Calculated properties

Q: What does DFT (LDA) give for NbSe2 [Pa-3, #205]?
A: The unit cell volume is 250.9 Å³, the number of formula units Z is 4 and the volume per atom is 20.91 Å³.

Task: estimate the DFT-PBEsol result for Li2GeSO2 [Cc].
Answer: cell volume (24 atoms) 311.5 Å³

Q: What does DFT (LDA) give for KAlTe2 [I4/mcm]?
A: The conventional cell volume is 479.1 Å³, the number of formula units Z is 4 and the volume per atom is 29.94 Å³.

Q: What does DFT-PBE give for IrSc2 [Fddd, #70]?
A: The unit-cell volume is 973.4 Å³ and the number of atoms in the cell is 48.

Q: What does DFT-r2SCAN give for In3Ni3Rh3ScY2 [Imm2, #44]?
A: The cell volume V is 408.4 Å³ and the number of atoms in the cell is 24.

Task: estimate the AM05 result for TiNbCN [P3m1, #156].
Answer: unit cell volume 42.64 Å³, number of formula units Z 1 and volume per atom 10.66 Å³

Task: estimate the r2SCAN+rVV10 result for ZrTlRbBr6 [P-31c, #163].
Answer: conventional cell volume 682.6 Å³ and number of atoms in the cell 18

Q: What does DFT-PBEsol give for Ir2Rh7 [P-31m]?
A: The unit cell volume is 122.6 Å³ and the number of formula units Z is 1.

Task: estimate the WC result for BSiGeP [Cc, #9].
Answer: unit-cell volume 255.2 Å³, number of formula units Z 4 and volume per atom 15.95 Å³

Q: What does DFT-PBE give for hcp Hf [P63/mmc]?
A: The conventional cell volume is 44.84 Å³, the number of atoms in the cell is 2 and the volume per atom is 22.42 Å³.

Task: estimate the DFT-PBEsol result for Au3Co3Ru2 [P4mm, #99].
Answer: cell volume (Z = 1) 110.4 Å³

Task: estimate the GFN1-xTB (tight binding) result for 3R-MoS2 [R3m, #160] (remark: doubtful: it relaxed to a cell whose proportions differ from the given one's by over 8%).
Answer: unit cell volume (hexagonal axes, 9 atoms) 160.2 Å³

Task: estimate the PET-OMat-S (machine-learned potential) result for ordered Sn0.25Si0.75C [P-43m, #215].
Answer: cell volume 94.34 Å³ and number of atoms in the cell 8

Q: What does optB88-vdW give for MoWTaP3 [Amm2, #38]?
A: The unit cell volume (Z = 2) is 183.2 Å³.

Q: What does DFT-PBEsol give for Ta2WNbSi4 [Pmm2, #25] (remark: doubtful: it relaxed to a cell whose proportions differ from the given one's by over 8%)?
A: The unit cell volume is 123.1 Å³, the number of formula units Z is 1 and the volume per atom is 15.39 Å³.

Q: What does DFT-r2SCAN give for SnCdCu2Se3S [Cm, #8]?
A: The unit-cell volume (16 atoms) is 378.2 Å³.